Simulation summary

| Formula | Symmetry | System | Theory | Frequency at 50% cumulative lattice thermal conductivity for 100 nm grains [cm-1] | Frequency at 90% cumulative lattice thermal conductivity for 100 nm grains [cm-1] |
|---|---|---|---|---|---|
| orthorhombic CdTbRbTe3 | Cmcm, no. 63 | at 300 K | r2SCAN+rVV10 | 34 | 90 |
| trigonal Mg5CaP4 | P-3m1, no. 164 | at 600 K | r²SCAN | 100 | 278 |
| Mg5VO6 | C2/m | at 300 K | r2SCAN+U | 199 | 357 |
| orthorhombic PrV2O9I | Pbcm, no. 57 | at 300 K | r²SCAN | 75 | 381 |